{"compound": "tetragonal Ta3AgAu", "space_group": "I4mm, tetragonal", "method": "EAM (force field)", "remark": "doubtful: it relaxed to a cell whose proportions differ from the given one's by over 8%", "shear modulus (Hill average) [GPa]": 45.00, "Young's modulus (Hill average) [GPa]": 122.5, "energy of mixing from Ta3Ag2 and Ta3Au2 in the I4/mmm structure [meV/atom]": -5.909, "Poisson's ratio (Hill average)": 0.361, "longitudinal speed of sound in a polycrystal [km/s]": 3.664, "transverse speed of sound in a polycrystal [km/s]": 1.708}
{"compound": "cubic BaSrZnWO6", "space_group": "F-43m, cubic", "method": "r²SCAN", "powder d [pm/V]": 0.32, "largest d with pump and harmonic polarised alike [pm/V]": 0.43, "refractive index": 2.113, "Miller ratio [pm/V]": 0.008}
{"compound": "CuPt-type InGaP2", "method": "LDA", "volume [Å³/atom]": 22}
{"compound": "RbTaO3", "space_group": "R-3", "system": "on the lattice of KTaO3", "method": "r²SCAN", "lowest optical phonon at the zone centre (negative if imaginary) [cm⁻¹]": 92.69}
{"compound": "tetragonal Hf2Fe2CoIrAl2", "space_group": "P-4m2, tetragonal", "method": "r²SCAN", "cohesive energy with spin-orbit coupling [eV/atom]": 5.47}
{"compound": "monoclinic Bi4Te5Se", "space_group": "C2/m, monoclinic", "method": "r²SCAN+SOC", "remark": "The undoped crystal's own electrons and holes change the coefficient by 10 μV/K or more up to 10²¹ per cm³ at 300 K, up to 10²¹ at 600 K and up to 10²¹ at 900 K, and the second set's often at heavier doping and lower temperature too. Those values, of which some even have their sign reversed, hang on the overlap, and on giving electrons and holes the same relaxation time. r2SCAN can close a real gap. HSE06 gives these bands no gap", "undoped conductivity over relaxation time (300 K) [×10¹⁸ per Ω m s]": 28, "undoped conductivity over relaxation time (600 K) [×10¹⁸ per Ω m s]": 33, "undoped conductivity over relaxation time (900 K) [×10¹⁸ per Ω m s]": 40}
{"compound": "Ca3Ni4Al7", "space_group": "C2/m", "method": "r²SCAN", "shear modulus [GPa]": 45.0, "Young's modulus [GPa]": 115, "Poisson ratio": 0.27, "density [g/cm³]": 3.77, "hydrostatic bulk modulus [GPa]": 83.6, "universal anisotropy index": 0.54}
{"compound": "ScGe3", "space_group": "Pm-3m", "method": "r²SCAN", "interband ε2 (3 eV)": 17, "interband ε2 (5 eV)": 7.3}
{"compound": "tetragonal ZnF2 (100)/trigonal GeO2 (10-11)", "method": "r²SCAN+rVV10 with HSE06 band edges", "valence offset (film less substrate) [eV]": -0.165, "conduction offset (film less substrate) [eV]": 0.556}
{"compound": "tetragonal CaTi2Ir2", "space_group": "I4/mmm, tetragonal", "method": "r²SCAN+DMFT at 600 K with a fixed double counting", "magnetic ions' share of the states at the poorer edge of the gap by DMFT, taken as 0 if there is no gap or a wide band sets it [%]": 0.00}
{"compound": "tetragonal SnF2", "system": "p-type transport", "method": "HSE06+SOC", "Seebeck coefficient at 300 K (doping 1e+18 per cm³) [μV/K]": 525, "Seebeck coefficient at 300 K (doping 1e+19 per cm³) [μV/K]": 329, "Seebeck coefficient at 300 K (doping 1e+20 per cm³) [μV/K]": 148, "Seebeck coefficient at 300 K (doping 1e+21 per cm³) [μV/K]": 43}
{"compound": "V2W5Mo5", "space_group": "C2/m", "method": "r²SCAN", "plasma frequency [eV]": 6.51, "rms Fermi velocity [×10⁵ m/s]": 7.58, "resistivity times mean free path [×10⁻¹⁶ Ω m²]": 9.36, "lowest plasma frequency [eV]": 6.21, "highest plasma frequency [eV]": 6.67, "resistivity times mean free path along best axis [×10⁻¹⁶ Ω m²]": 9.08}